Formula, Symmetry, System, Theory, Calculated energy band gap [eV]
VSr3PO8, R3m, at 5 GPa, vdW-DF-cx, 3.80